{"compound": "Rb2ZnP2Se6", "space_group": "P-1, #2", "method": "r2SCAN+rVV10", "distance to the convex hull [meV/atom]": 0.0, "atomisation energy per atom [eV atom⁻¹]": 3.18, "density [g/cc]": 4.09}
{"compound": "RaB12H12", "space_group": "P31c, #159", "method": "DFT (r2SCAN)", "distance to the convex hull [meV/atom]": 0.0, "atomisation energy per atom [eV atom⁻¹]": 4.55, "density [g/cc]": 2.12, "formation energy with SOC [eV atom⁻¹]": -0.394}
{"compound": "KBaRhO3", "space_group": "C2/m, #12", "method": "DFT (r2SCAN)", "distance to the convex hull [meV/atom]": 27, "atomisation energy per atom [eV atom⁻¹]": 4.55, "density [g/cc]": 5.18}
{"compound": "Cr2TiO5", "space_group": "C2/c, #15", "method": "r2SCAN+U", "distance to the convex hull [meV/atom]": 55, "density [g/cc]": 4.72}